compound  space group  system  theory  result  expt.
Ca4NiO6  R-3c  -  PET-OMAD-S (machine-learned potential)  single-crystal elastic constant C44 67.62 GPa; VRH Poisson's ratio 0.258; v_L (polycrystal) 7.200 km s⁻¹; transverse elastic wave velocity in the polycrystal 4.113 km s⁻¹; Debye temperature from elastic constants 597.4 K  -
Pd₄Si  #129  -  MACE-MPA-0 (machine-learned potential)  single-crystal elastic constant C44 50.98 GPa; VRH Poisson's ratio 0.339; v_L (polycrystal) 4.843 km s⁻¹; transverse elastic wave velocity in the polycrystal 2.392 km s⁻¹; Debye temperature from elastic constants 320.6 K  Pd4Si (amorphous): Poisson's ratio = 0.416 (293 K)
GeSi₄Sn  #156  -  PET-OMAD-S (machine-learned potential)  single-crystal elastic constant C44 30.61 GPa; VRH Poisson's ratio 0.286; Vickers hardness (empirical model) 5.425 GPa; v_L (polycrystal) 5.675 km s⁻¹; transverse elastic wave velocity in the polycrystal 3.107 km s⁻¹; Debye temperature from elastic constants 364.9 K  -
γ-CuTi-type AgTi  -  -  PET-MAD-S 1.6 (machine-learned potential)  single-crystal elastic constant C44 67.13 GPa; VRH Poisson's ratio 0.345; v_L (polycrystal) 4.609 km s⁻¹; transverse elastic wave velocity in the polycrystal 2.244 km s⁻¹; Debye temperature from elastic constants 290.6 K  -
Al₃As₂P  #119  -  SevenNet-0+D3(BJ) (machine-learned potential)  single-crystal elastic constant C44 41.67 GPa; VRH Poisson's ratio 0.323; Vickers hardness (empirical model) 4.981 GPa; v_L (polycrystal) 6.176 km s⁻¹; transverse elastic wave velocity in the polycrystal 3.155 km s⁻¹; Debye temperature from elastic constants 376.4 K  -
Ni2As  Fm-3m  -  GAM  single-crystal elastic constant C44 63.26 GPa; unscreened plasma energy averaged over polarisation directions 6.175 eV; bulk resistivity × MFP, directional mean 6.532 10⁻¹⁶ Ω m²; VRH Poisson's ratio 0.366  -
TiGe₂ (titanium digermanide)  #139  on the lattice of MoGe2  PBEsol  single-crystal elastic constant C44 114.0 GPa  -